Simulation summary

KCu3O4 (potassium copper oxide) [Cmmm] by r2SCAN+U+rVV10 -> unit cell volume 222.9 Å³, number of atoms in the cell 16, volume per atom 13.93 Å³
Ag-In-Sn compound Ag8In2Sn [C2/m] by DFT (r2SCAN) -> volume of the conventional unit cell 412.1 Å³, number of atoms in the cell 22, volume per atom 18.73 Å³
Pt4Sc5Ba2Sb5S2 [I-4m2] by DFT (r2SCAN) -> volume of the unit cell (Z = 2) 879.8 Å³
Ti-Ru-Ir-Ga compound TiRuIrGa [F-43m] by rSCAN -> cell volume 223.8 Å³, number of atoms in the cell 16
Sc2SnO5 (scandium tin oxide) [P-1] by r2SCAN+rVV10 -> volume of the conventional unit cell (Z = 4) 370.2 Å³
IrNi3Ge2Si2 [Pm] by MACE-MPA-0 (machine-learned potential) -> conventional cell volume (8 atoms) 108.3 Å³
Cs3Au2Cl2Br3 [I4/mmm] by r2SCAN+D4 -> cell volume V (Z = 2) 732.7 Å³
Mg5RhCu [C2/m] by DFT-PBEsol -> volume of the unit cell 262.3 Å³, number of atoms in the cell 14, volume per atom 18.74 Å³
Ta2MoH2 (tantalum molybdenum hydride) [C2/c] by DFT (r2SCAN) -> unit cell volume 226.2 Å³, number of atoms in the cell 20, volume per atom 11.31 Å³
FrAs4O6Cl [P6/mmm] by r2SCAN+rVV10 -> cell volume 231.0 Å³, number of formula units Z 1
Pt3NiGe2Si2 [Pm] by DFT-PBEsol -> unit cell volume 118.3 Å³, number of atoms in the cell 8, volume per atom 14.78 Å³
KLiWCl6 (potassium lithium tungsten chloride) [Pmmm] by r2SCAN+U -> unit-cell volume 251.6 Å³, number of atoms in the cell 9, volume per atom 27.96 Å³
La2Co2Br [P-6m2] by DFT (r2SCAN) -> unit cell volume (5 atoms) 124.7 Å³
In2SnSiO7 [Cm] by DFT-PBEsol -> conventional cell volume (Z = 2) 293.2 Å³
SrHfRu2Si2 (strontium hafnium ruthenium silicide) [P4mm] by DFT-PBE -> volume of the conventional unit cell 123.6 Å³, number of atoms in the cell 6
SrLaCuO4 (strontium lanthanum copper oxide) [I4mm] by MACE-MPA-0 (machine-learned potential) -> unit-cell volume (Z = 2) 188.4 Å³
ZnNbF6 (zinc niobium fluoride) [P312] by DFT (r2SCAN) -> cell volume (8 atoms) 102.1 Å³
Ag-Sn compound Ag2Sn [I4/mmm] by PET-OMat-S (machine-learned potential) -> cell volume 122.7 Å³, number of formula units Z 2
InBSb2 [R3m] by TPSS -> unit cell volume (hexagonal axes) 317.1 Å³, number of atoms in the cell 12
RbNa2P (rubidium sodium phosphide) [Pmmn] by AM05 -> unit cell volume (8 atoms) 239.9 Å³
Au3Cu [P63/mmc] by EAM (force field) -> unit-cell volume (Z = 2) 122.1 Å³
InCuCdMgSe4 [Cm] by HSE12s -> cell volume (Z = 2) 421.3 Å³
MgAg2SnSe4 (magnesium silver tin selenide) [I-4] by hybrid DFT (HSE06) -> unit cell volume 442.1 Å³, number of atoms in the cell 16
3R-tungsten diselenide [R3m] by DFT (LDA) -> cell volume V (hexagonal axes) 175.4 Å³, number of atoms in the cell 9
VTi2NiSi4 [Pm] by PET-OMat-S (machine-learned potential) -> cell volume 110.7 Å³, number of formula units Z 1
AuCu2AsTe4 [I-42m] by r2SCAN+SOC -> unit-cell volume 443.7 Å³, number of formula units Z 2, volume per atom 27.73 Å³
LiMgAlP2 (lithium magnesium aluminum phosphide) [P-4m2] by DFT (r2SCAN) -> volume of the unit cell 94.10 Å³, number of formula units Z 1, volume per atom 18.82 Å³
Pb2Mo3C3Sn2 [P3m1] by rev-vdW-DF2 -> conventional cell volume 193.2 Å³, number of formula units Z 1
LaCu2Si2 (lanthanum copper silicide) [I4/mmm] by PET-MAD-S 1.6 (machine-learned potential) -> cell volume (Z = 2) 169.0 Å³
Rb2ScNpSe4 (rubidium scandium neptunium selenide) [P2/m] by r2SCAN+rVV10 -> unit cell volume (Z = 1) 236.8 Å³, volume per atom 29.60 Å³
La2BiH3 (lanthanum bismuth hydride) [I4/mcm] by r2SCANh -> volume of the conventional unit cell (Z = 4) 462.7 Å³, volume per atom 19.28 Å³
Nb-Mn-Al compound Nb2Mn3Al [P63/mmc] by DFT (r2SCAN) -> unit cell volume 177.7 Å³, number of formula units Z 2, volume per atom 14.81 Å³